Simulation summary

With r2SCAN+U+rVV10, we obtain for V3SIBr6 (space group Cm) a mean Bader basin volume (V) of 10.4 Å³, a mean Bader basin volume (S) of 28.7 Å³, a mean Bader basin volume (I) of 36.6 Å³ and a mean Bader basin volume (Br) of 32.8 Å³.
Calculations on AgZnPS4 (space group I-4) (at 600 K) with r²SCAN yield a median free path (heat carriers) of 27 nm, a median speed (heat carriers) of 2.0 km/s and a median lifetime (heat carriers) of 12 ps.
With GGA-PBEsol, we obtain for Fe substituting for V (10-fold site) in SrV3O7 (space group Pmmn) (1 in 12) (remark: doubtful: the moment doesn't fit the electron count, so bands are partly filled on this k-mesh) a net spin moment of the cell of 14.43 μB and a largest spin moment on one atom of 3.257 μB.
Calculations on Zr2Cu2SnSiP2 (space group P-4m2) with MS1 yield a density of states within about 0.4 eV of the Fermi level of 0.178 states/eV per atom.
With r²SCAN, we obtain for Sr3Ca2Al9 intermetallic (space group R-3m) a superconducting temperature at other mu star (0.10) of 0.14 K and a superconducting temperature at other mu star (0.16) of 0.00 K.
With HSE, we obtain for IrCuMg4 intermetallic (space group P4/mmm) a density of states within about 0.2 eV of the Fermi level of 0.287 states/eV per atom, a shear modulus (Hill average) of 19.81 GPa, a Young's modulus (Hill average) of 52.71 GPa, an elastic constant C11 of 87.34 GPa, an elastic constant C12 of 51.73 GPa and an elastic constant C13 of 29.79 GPa.
With r²SCAN, we obtain for Ba2Pd3PtGa4 (space group P-4m2) a states at the Fermi level per eV per atom of its element (Ba 5d) of 0.52, a states at the Fermi level per eV per atom of its element (Pd 4d) of 0.24, a states at the Fermi level per eV per atom of its element (Pt 5d) of 0.37, a states at the Fermi level per eV per atom of its element (Ga 4s) of 0.068 and a states at the Fermi level per eV per atom of its element (Ga 4p) of 0.60.
With r2SCAN+rVV10, we obtain for rubidium thallium magnesium iodide (RbTlMgI4) (space group P2_1/m) a band centre from the valence band top (filled shells, I 5p) of -1.22 eV.